- Ag2HgGeSe2S2 in Fmm2: HSE06+SOC n_i at 600 K 7.6e+15 cm^-3, n_i at 900 K 2.4e+17 cm^-3
- monoclinic VAgBaS4 in No. 11: r2SCAN+rVV10 formation energy relative to the convex hull 45 meV/atom, cohesive energy E_c 4.43 eV per atom, mass per unit volume 4.26 g/cc
- monoclinic NpK5O6 in No. 12: r²SCAN enthalpy of formation -2.2 eV per atom
- HfSiO4 (101) [I4_1/amd] covered by As (0001) [R-3m]: r2SCAN+rVV10 minimum atom–atom distance between film and substrate 2.91 Å, interface dipole (ID) -0.09 eV